{"compound": "yttrium aluminum oxide Y4Al4O11", "space_group": "P1", "method": "r2SCAN meta-GGA", "mean atoms-in-molecules (AIM) charge on Y [e]": 2.16, "mean atoms-in-molecules (AIM) charge on Al [e]": 2.31, "mean atoms-in-molecules (AIM) charge on O [e]": -1.62}
{"compound": "CuGa3As2Te2", "space_group": "P-4m2", "method": "r2SCAN+rVV10", "bulk modulus B_0 [GPa]": 66}
{"compound": "ZnWN2", "space_group": "P63/mmc", "system": "holes", "method": "r2SCAN + spin-orbit coupling", "remark": "The undoped crystal's own electrons and holes change the coefficient by 10 μV/K or more up to 10¹⁸ per cm³ at 600 K and up to 10¹⁹ at 900 K, and the second set's often at heavier doping and lower temperature too. Those values, of which some even have their sign reversed, hang on the gap, and on giving electrons and holes the same relaxation time. r2SCAN usually makes a gap too narrow. HSE06 gives these bands a gap of 0.95 eV", "(PF/τ)_max (300 K) [×10¹⁰ W/(m K² s)]": 3.2, "(PF/τ)_max (600 K) [×10¹⁰ W/(m K² s)]": 10, "(PF/τ)_max (900 K) [×10¹⁰ W/(m K² s)]": 19}
{"compound": "intermetallic ZrBi", "space_group": "P4/nmm", "method": "r2SCAN+rVV10", "volume-normalised absorption cross-section of a small spherical particle in water over 400–700 nm [μm²/μm³]": 13, "volume-normalised absorption cross-section of a small spherical particle in water over 700–1350 nm [μm²/μm³]": 5.6}
{"compound": "rubidium uranium neptunium sulfide Rb2U2NpS6", "space_group": "C2/m", "method": "r2SCAN+rVV10", "size of the spin moment per uranium atom with spin-orbit interaction included [μ_B]": 2.15, "size of the spin moment per neptunium atom with spin-orbit interaction included [μ_B]": 3.43, "total spin magnetic moment with spin-orbit coupling [μB per formula unit]": 8.63}
{"compound": "rubidium magnesium mercury chloride Rb3MgHg2Cl9", "space_group": "P-3m1", "method": "r2SCAN+rVV10", "mean atoms-in-molecules (AIM) basin volume for Rb [Å3]": 29.4, "mean atoms-in-molecules (AIM) basin volume for Mg [Å3]": 5.4, "mean atoms-in-molecules (AIM) basin volume for Hg [Å3]": 18.6, "mean atoms-in-molecules (AIM) basin volume for Cl [Å3]": 31.2}
{"compound": "intermetallic HfNiZn2", "space_group": "F-43m", "method": "DFT (PBEsol)", "bulk modulus B_0 [GPa]": 145}
{"compound": "ordered Sn0.375Si0.125Ge0.5", "space_group": "Pmm2", "system": "at 6 GPa", "method": "r2SCAN meta-GGA", "remark": "without LO-TO splitting", "highest phonon wavenumber at q = 0 (without LO–TO splitting) [cm-1]": 384}
{"compound": "ordered Hf0.5Ti0.5O2", "space_group": "Cmmm", "system": "electron carriers", "method": "HSE06 + spin-orbit coupling", "thermopower S with 1e+18 carriers/cm³ at 300 K [uV/K]": -590, "thermopower S with 1e+19 carriers/cm³ at 300 K [uV/K]": -396, "thermopower S with 1e+20 carriers/cm³ at 300 K [uV/K]": -227, "thermopower S with 1e+21 carriers/cm³ at 300 K [uV/K]": -106}
{"compound": "intermetallic FeMnPtAu5", "space_group": "Pmm2", "method": "DFT-LDA", "remark": "doubtful: it includes the strain energy of another functional's geometry", "formation energy from the elements [eV atom⁻¹]": 0.1}
{"compound": "barium zinc fluoride BaZn2F7", "space_group": "P21/c", "method": "r2SCAN meta-GGA", "magnetization M [Bohr magnetons per atom]": 0.1}
{"compound": "copper palladium carbide Cu3Pd3C2", "space_group": "R32", "method": "r2SCAN meta-GGA", "N(E) within ~0.2 eV of E_F [states/eV per atom]": 0.409}
{"compound": "indium chromium fluoride In3CrF6", "space_group": "P4/mnc", "method": "r2SCAN+U", "Curie–Weiss temperature [K]": -3.5}
{"compound": "Ba2Pd4CuSn3", "space_group": "P-4m2", "method": "r2SCAN meta-GGA", "mean atoms-in-molecules (AIM) charge on Ba [e]": 1.28, "mean atoms-in-molecules (AIM) charge on Pd [e]": -0.77, "mean atoms-in-molecules (AIM) charge on Cu [e]": -0.03, "mean atoms-in-molecules (AIM) charge on Sn [e]": 0.18}
{"compound": "intermetallic Hf2Ir2Zn", "space_group": "P4/mbm", "system": "lattice fixed to that of Hf2Co2Zn", "method": "r2SCAN meta-GGA", "mean nearest-neighbour distance [Å]": 2.529, "mean distance between the iridium site and the 9 closest atoms [Å]": 2.627}
{"compound": "calcium niobium nitride Ca5NbN5", "space_group": "Cm", "method": "r2SCAN meta-GGA", "elastic tensor component C11 [GPa]": 149, "elastic tensor component C12 [GPa]": 61.3, "elastic tensor component C13 [GPa]": 58.8, "elastic tensor component C22 [GPa]": 161, "elastic tensor component C23 [GPa]": 58.0, "elastic tensor component C33 [GPa]": 174}
{"compound": "pyrochlore Y2Ti2O7", "space_group": "Fd-3m", "system": "on the r2SCAN structure", "method": "PBEsol-1/2", "calculated energy gap [eV]": 4.4}
{"compound": "USe2Br", "space_group": "Cmcm", "method": "r2SCAN+rVV10", "N(E_F) with SOC [per eV per atom]": 0.42}
{"compound": "ReO2Cl3", "space_group": "Pnnm", "method": "r2SCAN+rVV10", "convex hull distance ΔE_hull [meV per atom]": 2, "cohesive energy [eV atom⁻¹]": 4.11, "crystal density [g/cc]": 4.38, "ΔE_f with SOC [eV atom⁻¹]": -1.155}
{"compound": "C14H16CoN6O4S2", "space_group": "P-1", "method": "r2SCAN+rVV10 shifted to the HSE06 gap", "E_onset (direct absorption, α = 1/μm) [eV]": 4.22, "calculated absorption onset relative to the band gap [eV]": 0.54, "E_onset (direct absorption, α = 10/μm) [eV]": 6.16, "direct optical absorption coefficient α at λ = 589 nm [per μm]": 0.00, "ideal solar cell efficiency for a 0.5 μm thick absorber with direct absorption only [%]": 0.1}
{"compound": "bismuth gold oxide BiAuO3", "space_group": "Pnma", "method": "r2SCAN+rVV10", "Bi NQCC (absolute value) [MHz]": 94.9, "highest ν_NQR(Bi) [MHz]": 14.8}
{"compound": "Ca4O3F2", "space_group": "C2/m", "method": "r2SCAN meta-GGA", "Ca rms displacement from equilibrium along a, ⟨u_a²⟩^(1/2), at 298 K [Å]": 0.080, "rms displacement u_rms of Ca along [010] at T = 298 K [Å]": 0.074, "rms displacement of Ca along c at 298 K [Å]": 0.076, "O rms displacement from equilibrium along a, ⟨u_a²⟩^(1/2), at 298 K [Å]": 0.081, "rms displacement u_rms of O along [010] at T = 298 K [Å]": 0.077, "rms displacement of O along c at 298 K [Å]": 0.082}
{"compound": "Rh(111) on Li3PO4(110) (lithiophosphate structure)", "method": "r2SCAN+rVV10", "remark": "this method failed a lab check: a work of adhesion's change between two substrates", "work of separation [J m-2]": 0.74, "min(W_sep, 2γ_metal) [J m-2]": 0.74, "wetting angle θ [deg]": 136}
{"compound": "PrHg(110)/SrTiO3(110)", "method": "r2SCAN+rVV10", "shortest interatomic distance across the interface [Å]": 2.40, "interfacial dipole [eV]": -0.540}